First-principles data

With r2SCAN, we obtain for cubic Be1 F12 Na24 Te7 [P-43m] a conventional cell volume (44 atoms) of 825.0 Å³.